DFT results

[r²SCAN] BaRh3Ga2 (No. 191): volumetric mass density = 8.85 g/cc, energy relative to the most stable decomposition products = -46 meV/atom, E_coh = 4.67 eV per atom, D(E_F) = 0.39 per eV per atom
[HSE] MoGe2P6 (No. 2): calculated direct band gap = 0.87 eV
[r²SCAN] Rb2Pt3ZrS6 (No. 69): NN Pt–S separation = 2.34 angstrom, NN Zr–S separation = 2.59 angstrom, NN Rb–S separation = 3.29 angstrom
[r²SCAN] γ-PbGe4O9: G = 50.8 GPa, elastic modulus = 133 GPa, Poisson's ratio = 0.31, volumetric mass density = 5.97 g/cc, bulk modulus = 117 GPa, A_U = 0.73; vs experiment: PbGe4O9 (otjisumeite): density = 5.77 g/cm³ (single crystal, calculated from X-ray cell)